At the r²SCAN level, monoclinic La2TaMoN5 (P21, monoclinic) shows a lanthanum 5d density of states at the Fermi energy per eV per lanthanum atom of 0.13, a lanthanum 4f density of states at the Fermi energy per eV per lanthanum atom of 0.021, a tantalum 5d density of states at the Fermi energy per eV per tantalum atom of 0.068, a molybdenum 4d density of states at the Fermi energy per eV per molybdenum atom of 0.39 and a nitrogen 2p density of states at the Fermi energy per eV per nitrogen atom of 0.044.
At the r²SCAN level, tetragonal CoNi12Rh3 (P4/mmm, tetragonal) shows a cobalt 3d density of states at the Fermi energy per eV per cobalt atom of 0.89, a nickel 3d density of states at the Fermi energy per eV per nickel atom of 0.98 and a rhodium 4d density of states at the Fermi energy per eV per rhodium atom of 0.93.
According to r²SCAN, CaCoGa3 (C2/m) has a calcium 3d density of states at the Fermi energy per eV per calcium atom of 0.24, a cobalt 3d density of states at the Fermi energy per eV per cobalt atom of 0.54, a gallium 4s density of states at the Fermi energy per eV per gallium atom of 0.025 and a gallium 4p density of states at the Fermi energy per eV per gallium atom of 0.19.
At the r²SCAN level, monoclinic Zr2CoSn2 (C2/m, monoclinic) shows a zirconium 4d density of states at the Fermi energy per eV per zirconium atom of 0.50, a cobalt 3d density of states at the Fermi energy per eV per cobalt atom of 0.55, a tin 5s density of states at the Fermi energy per eV per tin atom of 0.011 and a tin 5p density of states at the Fermi energy per eV per tin atom of 0.13.
According to r²SCAN, tetragonal MnCu4 (I4/m, tetragonal) has a manganese 3d density of states at the Fermi energy per eV per manganese atom of 0.38 and a copper 3d density of states at the Fermi energy per eV per copper atom of 0.078.
At the r²SCAN level, tetragonal Y5IrAg4 (P4/mmm, tetragonal) shows an yttrium 4d density of states at the Fermi energy per eV per yttrium atom of 0.78, an iridium 5d density of states at the Fermi energy per eV per iridium atom of 0.57 and a silver 4d density of states at the Fermi energy per eV per silver atom of 0.065.
At the r²SCAN level, Ta5W4Cr (P4/mmm) shows a tantalum 5d density of states at the Fermi energy per eV per tantalum atom of 0.48, a tungsten 5d density of states at the Fermi energy per eV per tungsten atom of 0.71 and a chromium 3d density of states at the Fermi energy per eV per chromium atom of 1.12.
According to r²SCAN, monoclinic Ni2AuZn8 (C2/m, monoclinic) has a nickel 3d density of states at the Fermi energy per eV per nickel atom of 0.45, a gold 5d density of states at the Fermi energy per eV per gold atom of 0.049 and a zinc 3d density of states at the Fermi energy per eV per zinc atom of 0.006.